First-principles data

Task: estimate the r2SCAN result for a random alloy of AgAlS0.208Se1.792 [I-42d].
Answer: formation energy -0.8 eV per atom

Q: What does LDA give for CaIn2PbCl6 (calcium indium lead chloride) [R3, #146] (remark: doubtful: it includes the strain energy of another functional's geometry)?
A: The formation energy is -1.5 eV per atom.